First-principles data

## Pd$_3$Be$_{16}$Zn$_5$ (space group No. 215)
revTPSS results
volume of the conventional unit cell (24 atoms): 231.4 Å³